antiperovskite K3AuO, 197Au Mössbauer spectroscopy by r2SCAN+rVV10 → gold quadrupole splitting Δ 0.00 mm/s